First-principles data

When O4PdSr2 (Pbam) is calculated with DFT-r2SCAN, the bulk modulus B is 105 GPa.
When BiHfO6ScSr (Pc) is calculated with DFT-r2SCAN, the bulk modulus B is 110 GPa.
We ran MACE-MPA-0 (machine-learned potential) on Al2CoDy (Cmcm) and found that its bulk modulus B is 82 GPa.
When Ag7Cd4Ge4KS16 (P1) is calculated with DFT-r2SCAN, the bulk modulus B is 49 GPa.
We ran DFT-PBEsol on IrTi (Cmmm) and found that its bulk modulus B is 246 GPa.
We ran DFT-r2SCAN on BaPt2Sn2 (P2_1/m) and found that its bulk modulus B is 88 GPa.
When C9H10NO9Sm (P-1) is calculated with r2SCAN+rVV10, the bulk modulus B is 18 GPa.
We ran DFT-r2SCAN on YCoBN (P4/nmm) and found that its bulk modulus B is 207 GPa.
When Ba3O2Se (P-3m1) is calculated with DFT-PBEsol, the bulk modulus B is 60 GPa.
When Sr3Ca5Mn8O24 (Pm) is calculated with DFT-r2SCAN, the bulk modulus B is 195 GPa.
We ran DFT-PBEsol on B2LuOs3 (P6/mmm) and found that its bulk modulus B is 282 GPa.
When AuInMgPt (F-43m) is calculated with DFT-r2SCAN, the bulk modulus B is 126 GPa.
We ran DFT-r2SCAN on Ga7Mn5Sc (Imm2) and found that its bulk modulus B is 78 GPa.
When GaInSr3 (Cmcm) is calculated with DFT-r2SCAN, the bulk modulus B is 23 GPa.
When HfO4Sn (P-42_1m) is calculated with DFT-r2SCAN, the bulk modulus B is 217 GPa.
When In2La2NiPt3 (P3m1) is calculated with DFT-r2SCAN, the bulk modulus B is 80 GPa.